{"compound": "AuBiO2", "space_group": "P4mm", "method": "PBE+D4+U", "volume of the unit cell (4 atoms) [Å³]": 61.57}
{"compound": "FeRhCu", "space_group": "P4/nmm", "method": "r2SCAN meta-GGA", "volume of the unit cell [Å³]": 75.72, "number of atoms in the cell": 6, "volume per atom [Å³]": 12.62}